Formula & Symmetry & Method & Result \\
\hline
CaLiIn5 & P4/mmm & AM05 & unit cell volume 168.1 Å³; number of atoms in the cell 7 \\
TaTiCN & Pmn21 & PBEsol & cell volume (Z = 2) 81.50 Å³ \\